crystal  space group  system  theory  remark  result
Pt2TiS5Se  P3m1  -  LAK  doubtful: it includes the strain energy of another functional's geometry  heat of formation -0.77 eV per atom
Bi4Sn3Th8Sr4Sb5  P63mc  -  r2SCAN+rVV10  -  cell volume per atom 35.1 Å³/atom
BiAgY4S8  R3m  -  r2SCAN+rVV10 and r2SCAN  -  Fröhlich polaron constant α of conduction electrons 1.56; polaron binding energy for electrons 56 meV; electron polaron mass 0.93 m_e; Fröhlich coupling constant α for holes 2.12; hole-polaron binding energy Eb 77 meV; polaron-renormalised hole mass 1.9 m_e
GaFe5  Cmmm  +0.8% biaxial strain in the (001) plane  HSE06 hybrid DFT  -  cell volume per atom 12.8 Å³/atom
NbURbO6  Imma  -  r2SCAN shifted to the HSE06 gap  -  refractive index at 589 nm for light polarized along a 2.15; b-axis refractive index at 589 nm 2.11; n (E ∥ c, λ = 589 nm) 2.10
PdZr6N  P-1  -  r2SCAN meta-GGA  -  heat of formation -0.61 eV per atom
CaBi2O4  C2/c  O vacancy, site 8f at 0.1 0.06 0.28  r2SCAN with HSE06 band edges  further charges may be stable  (2+/+) CTL above the VBM 2.36 eV; (2+/+) CTL below the CBM 1.31 eV; (+/0) CTL above the VBM 2.45 eV; donor ionization energy (+/0) 1.22 eV
Pt3Si  Pnma  (011) surface plane, top layer Pt, then PtSi  r2SCAN meta-GGA  -  direction-averaged surface stress (tensile positive) 2.9 N/m
AuCsTe  Pmma  (001) surface plane, top layer CsTe, then 2 Au  r2SCAN+rVV10  -  direction-averaged surface stress (tensile positive) 0.1 N/m
BiBaNa  P-62m  -  r2SCAN meta-GGA  -  powder SHG coefficient 32.8 pm/V; largest second-harmonic generation d coefficient for all-parallel polarisations 47.5 pm/V; Miller's delta 0.053 pm/V
GaP  P42/mnm  at 600 K  r2SCAN meta-GGA  -  frequency at which the normalised accumulated lattice thermal conductivity for 100 nm crystallites reaches 50% 86 cm-1; frequency at which the normalised accumulated lattice thermal conductivity for 100 nm crystallites reaches 90% 153 cm-1
Sn2HgNiLi4  P-4m2  -  r2SCAN meta-GGA  -  heat of formation -0.36 eV per atom
Rh3LaBAs  Cmcm  -  r2SCAN meta-GGA  -  real permittivity ε′ at 633 nm 5.5; imaginary part of the dielectric function at 633 nm 19
C22H10Br2F4  P-1  -  r2SCAN+rVV10  -  EFG Vzz (Br) 84.8 ×10²¹ V/m²; asymmetry parameter of the electric field gradient at Br 0.10; modulus of the bromine nuclear quadrupole coupling e²Qq/h 633 MHz; position of the highest-frequency peak in the bromine NQR spectrum 317 MHz
Ta3P6TeO24  R3  -  HSE06 hybrid DFT  -  calculated smallest direct gap 0.94 eV
Ba3P6O6N8  P-3  O self-interstitial  DD-RSH-CAM  -  (+/2-) CTL above the VBM 2.39 eV; (+/2-) CTL below the CBM 5.05 eV
In6LaCa  P4/mmm  -  r2SCAN meta-GGA  -  bulk elastic modulus 48 GPa
Rh2CaBa3O9  P-3m1  -  r2SCAN meta-GGA  -  magnetization M 0.27 μB per atom
CoCu2I4  I-42m  -  HSE06 hybrid DFT  -  magnetization M 0.00 μB per atom
GaSb3Se6  Cmc21  -  HSE06 hybrid DFT  -  calculated monolayer band gap 1.78 eV
Y6C2AsS3  C2/m  -  r2SCAN meta-GGA  -  shear modulus 70.9 GPa; elastic modulus 172 GPa; Poisson's ratio ν 0.21; mass density 4.94 g cm⁻³; B 99.2 GPa; universal anisotropic index 0.20
hexagonal Mo5Si3  -  -  r2SCAN meta-GGA  -  wavelength of the reflectance dip 490 nm; reflectance at the local minimum of the reflection spectrum 49 %
ZnCu2Ir  P4/mmm  -  r2SCAN meta-GGA  -  ratio of absorption cross-section to particle volume for a small sphere suspended in water at wavelengths of 400 to 700 nm 16 μm²/μm³; ratio of absorption cross-section to particle volume for a small sphere suspended in water at wavelengths of 700 to 1350 nm 5.3 μm²/μm³
ZnGeSe2  P3m1  hole carriers  r2SCAN+SOC  -  max. power factor/τ (T = 300 K) 12 ×10¹⁰ W/(m K² s); max. power factor/τ (T = 600 K) 35 ×10¹⁰ W/(m K² s); max. power factor/τ (T = 900 K) 59 ×10¹⁰ W/(m K² s)
C4H8N10O2  P-1  -  r2SCAN+SOC  -  VB spin splitting 0.00 meV; α (VB spin splitting) 0.00 eV Å; conduction-band spin splitting 0.00 meV; conduction band spin splitting parameter αc 0.00 eV Å
PtSi on Si(111)  -  -  r2SCAN meta-GGA  -  interfacial energy 0.818 J/m²
SrAc2Si2O8  R-3m  -  r2SCAN+rVV10  -  mass density 6.88 g cm⁻³; energy above the lowest-energy combination of other phases 35 meV/atom
amorphous Li-doped SiO2 (5 cation % Li)  -  -  r2SCAN+rVV10  a learned potential made the glass  Cahill-Pohl minimum thermal conductivity at 300 K 1.0 W m-1 K-1; Cahill-Pohl minimum thermal conductivity at high temperature 1.2 W m-1 K-1; longitudinal wave velocity 5.74 km s⁻¹; transverse sound velocity 3.55 km s⁻¹
AlCu2  Cmcm  -  r2SCAN+SOC  -  cell volume per atom 12.3 Å³/atom
monoclinic double perovskite NbYbSr2O6  -  at 300 K  r2SCAN meta-GGA  -  third- to second-order force ratio F3/F2 in percent at classical thermal displacements 16; four-phonon percentage of the total scattering rate of heat-carrying phonons 9; percentage of κ_lat carried by phonon coherences 15
Ta6Ru5Pd  Immm  -  r2SCAN meta-GGA  -  avg. Bader vol. (Ta) 13.7 Å³; avg. Bader vol. (Ru) 18.1 Å³; avg. Bader vol. (Pd) 17.2 Å³
Sc2C3N6  R-3c  N vacancy  r2SCAN with HSE06 band edges  further charges may be stable  (+/0) CTL above the VBM 3.52 eV; donor ionization energy (+/0) 1.15 eV; acceptor ionization energy (0/-) 3.89 eV; (0/-) CTL below the CBM 0.78 eV